Simulation summary

Formula & Space group & Theory & Remark & Result \\
\hline
trigonal In$_4$Se$_3$S & P3m1 & rev-vdW-DF2 & - & conventional cell volume (8 atoms) 233.8 Å³ \\
trigonal WTi$_4$Si$_3$ & P-31m & DFT (r2SCAN) & - & unit cell volume 242.4 Å³; number of atoms in the cell 16 \\
monoclinic SnHgLi$_2$TeSe$_3$ & Cm & DFT (r2SCAN) & - & conventional cell volume (Z = 2) 444.8 Å³ \\
CaCu3Al2 & P6/mmm & DFT (r2SCAN) & - & unit cell volume 288.4 Å³; number of formula units Z 3 \\
monoclinic In$_3$PAsBi & C2 & DFT (PBEsol) & - & cell volume 361.9 Å³; number of formula units Z 2; volume per atom 30.16 Å³ \\
hexagonal TlY$_2$RbS$_4$ & P-6m2 & DFT (PBEsol) & - & unit cell volume (Z = 1) 205.5 Å³; volume per atom 25.68 Å³ \\
tetragonal HgSrBaGe & P4/nmm & SevenNet-l3i5 (machine-learned potential) & - & cell volume V 266.8 Å³; number of formula units Z 2 \\
tetragonal Ge$_2$AsP & I4$_1$md & DFT-LDA & - & conventional cell volume 293.1 Å³; number of formula units Z 4 \\
SnSi2O6 & C222 & DFT (PBE) & - & volume of the conventional unit cell (Z = 2) 295.7 Å³ \\
orthorhombic AlGa$_2$Sr$_6$ & Immm & DFT (r2SCAN) & - & cell volume V (36 atoms) 1374 Å³ \\
rock-salt PbS & - & HSE06+D3 & - & volume of the unit cell 202.2 Å³; number of atoms in the cell 8 \\
SnTeO4 & Cmmm & MACE-MPA-0+D3(BJ) (machine-learned potential) & - & cell volume V (Z = 2) 162.7 Å³ \\
tetragonal Ga$_2$Co$_2$CaB & P4/mmm & DFT (r2SCAN) & - & unit-cell volume (6 atoms) 84.78 Å³; volume per atom 14.13 Å³ \\
CuAgHgI4 & I-4 & rVV10 & - & unit cell volume (Z = 2) 497.2 Å³ \\
hexagonal Os$_4$ScHo & P6$_3$mc & DFT (r2SCAN) & - & cell volume (12 atoms) 205.2 Å³ \\
C15H15Br2NO4 & P-1 & r²SCAN+rVV10 & - & unit cell volume 790.3 Å³; number of formula units Z 2 \\
wurtz-kesterite ZnAg$_2$SiS$_4$ & - & hybrid DFT (HSE06) & - & unit cell volume 337.7 Å³; number of formula units Z 2; volume per atom 21.11 Å³ \\
tetragonal Ga$_5$Ni$_4$Ru & P4/mmm & MACE-MPA-0 (machine-learned potential) & - & unit cell volume (Z = 1) 127.6 Å³; volume per atom 12.76 Å³ \\
hexagonal VNb$_2$Ta$_3$N$_6$ & P-6 & DFT (PBE) & - & unit cell volume (12 atoms) 134.6 Å³; volume per atom 11.22 Å³ \\
TiCo4Ni & F-43m & DFT (r2SCAN) & doubtful & unit cell volume (Z = 4) 283.1 Å³ \\
monoclinic Ta$_2$Cl & C2/m & DFT (r2SCAN) & - & unit cell volume 107.6 Å³; number of formula units Z 2; volume per atom 17.93 Å³ \\
orthorhombic SnAl$_2$GaLa$_2$ & Imm2 & DFT (r2SCAN) & - & unit cell volume 308.8 Å³; number of atoms in the cell 12 \\
trigonal YSc$_{4}$BN$_{6}$ & P3m1 & DFT (PBEsol) & - & unit cell volume 160.7 Å³; number of formula units Z 1; volume per atom 13.39 Å³ \\
LiLaSb2O7 & I-4m2 & PET-OMat-S (machine-learned potential) & - & cell volume 311.5 Å³; number of formula units Z 2 \\
1T-CrTe$_2$ & - & HSEsol & - & unit cell volume (3 atoms) 75.36 Å³; volume per atom 25.12 Å³ \\
monoclinic In$_2$ScTe$_2$S$_2$ & Cm & hybrid DFT (HSE06) & - & unit cell volume 383.4 Å³; number of atoms in the cell 14 \\
InGaSb2 & P4/mmm & DFT (PBE) & - & cell volume V 104.4 Å³; number of atoms in the cell 4; volume per atom 26.11 Å³ \\
Ta2VO6 & Pbcn & DFT (r2SCAN) & - & unit cell volume (36 atoms) 413.6 Å³ \\
orthorhombic AlO & Imm2 & PET-OMAD-S (machine-learned potential) & - & volume of the unit cell (Z = 4) 117.5 Å³ \\
MnSb & P63/mmc & DFT (PBEsol) & - & unit cell volume (Z = 2) 75.29 Å³ \\
CuAu-ordered Ga$_2$AsSb & P-4m2 & DFT (PBE) & - & unit cell volume 107.3 Å³; number of formula units Z 1; volume per atom 26.83 Å³ \\
HfSnS4 & Cmmm & PET-MAD-S 1.6 (machine-learned potential) & - & unit cell volume 273.0 Å³; number of formula units Z 2 \\